Li2MgCd [#194]; PET-MAD-S 1.6 (machine-learned potential); cell volume V 168.3 Å³; number of formula units Z 2; volume per atom 21.04 Å³
Mg3In2Ga3 [#71]; DFT-r2SCAN; unit cell volume (Z = 2) 327.8 Å³
Pb3MnBi2O9 [#164]; DFT-PBEsol; volume of the conventional unit cell (Z = 1) 212.8 Å³
Co3PtSi4 [#146]; PET-OMat-S (machine-learned potential); cell volume V (hexagonal axes) 283.4 Å³; number of formula units Z 3; volume per atom 11.81 Å³
SrMgScPt2 [#22]; DFT-HSE06; unit cell volume (Z = 4) 450.4 Å³
Ac2Sc2Si2C [#139]; DFT-r2SCAN; unit cell volume 341.3 Å³; number of atoms in the cell 14
MgV2(PO4)2(OH)2 [#2]; r²SCAN+U; unit cell volume (17 atoms) 177.1 Å³; volume per atom 10.42 Å³
La6RuGa2 [#189]; DFT-r2SCAN; volume of the unit cell 262.1 Å³; number of atoms in the cell 9
KRb4CuO2Se [P4/mmm]; vdW-DF3-opt1; cell volume V (Z = 1) 264.8 Å³
GdNi10Si2 [#71]; PBE+U; volume of the unit cell (Z = 2) 314.1 Å³
LiCa2RuO6 [#87]; PET-OMat-S (machine-learned potential); cell volume V 227.0 Å³; number of atoms in the cell 20; volume per atom 11.35 Å³
AgTcO4 [#141]; r²SCAN+rVV10; unit cell volume 360.2 Å³; number of formula units Z 4
zabuyelite (Li2CO3); r²SCAN+D3; cell volume V 226.1 Å³; number of atoms in the cell 24
BaZn4GeSi2 [#123]; DFT-r2SCAN; cell volume V (Z = 1) 154.7 Å³; volume per atom 19.33 Å³
SnO2 [P42/nmc]; DFT-PBEsol; conventional cell volume 68.39 Å³; number of atoms in the cell 6
Zr2S [#58]; r²SCAN+rVV10; unit cell volume 666.4 Å³; number of atoms in the cell 36
Ta2WSb [P4/nmm]; DFT-r2SCAN; volume of the conventional unit cell (8 atoms) 160.3 Å³
ScCo3Al2 [#123]; SevenNet-0 (machine-learned potential); conventional cell volume (6 atoms) 77.58 Å³
ErFeZn2 [#164]; DFT-r2SCAN; cell volume V (Z = 6) 416.4 Å³; volume per atom 17.35 Å³
ZnGe2O5 [P-1]; DFT-r2SCAN; unit cell volume 167.0 Å³; number of formula units Z 2
InAlGa2P3As [#6]; DFT-r2SCAN; unit-cell volume 177.5 Å³; number of atoms in the cell 8
Ti2PtSi2 [#71]; AM05; cell volume V 146.7 Å³; number of formula units Z 2
YZn2 [#74]; DFT-r2SCAN; cell volume V 236.6 Å³; number of formula units Z 4; volume per atom 19.72 Å³
Sn5Ge3Pb2 [Cm]; revTPSS; unit cell volume 639.4 Å³; number of formula units Z 2
Li2PbF6 [#146]; DFT-HSE06; unit cell volume (hexagonal axes) 344.0 Å³; number of formula units Z 3
SrPd2GaP [#107]; PET-OMAD-S (machine-learned potential); unit cell volume 183.5 Å³; number of atoms in the cell 10; volume per atom 18.35 Å³
fcc Cu; PBE+D3; cell volume V 45.37 Å³; number of atoms in the cell 4
RbBi2Br7 [#2]; r²SCAN+rVV10; unit-cell volume (Z = 2) 699.0 Å³
PdSb2O4 [#130]; DFT-r2SCAN; unit cell volume (28 atoms) 437.9 Å³; volume per atom 15.64 Å³
BiRuO3 [#160]; DFT-r2SCAN; unit-cell volume (hexagonal axes, Z = 3) 197.1 Å³
ThTeS [#129]; DFT-r2SCAN; unit cell volume (6 atoms) 163.9 Å³
NiRh4Zn5 [#123]; DFT-r2SCAN; conventional cell volume (10 atoms) 129.6 Å³; volume per atom 12.96 Å³